HSE06 hybrid DFT gives C on Sb's site in half-Heusler ScPdSb [F-43m] a (0/1-) CTL above the VBM of 0.02 eV and a (0/1-) CTL below the CBM of 0.45 eV. MACE-MPA-0 (machine-learned potential) predicts that monoclinic Y₄Si₅Ge [C2/m, No. 12] (uniaxial strain ε = -1% along [001]) has a volume of 20.3 Å³/atom. r2SCAN meta-GGA predicts that orthorhombic Sr₃In₈Ga₃ intermetallic [Immm, No. 71] has a ratio of absorption cross-section to particle volume for a small sphere suspended in water at wavelengths of 400 to 700 nm of 12 μm²/μm³ and a ratio of absorption cross-section to particle volume for a small sphere suspended in water at wavelengths of 700 to 1350 nm of 4.0 μm²/μm³. r2SCAN meta-GGA gives tetragonal Ba₂Zn₃GaAl₄ intermetallic [P4̄m2, No. 115] an ε1 at 633 nm of -3.5 and an imaginary dielectric function ε2(633 nm) of 23.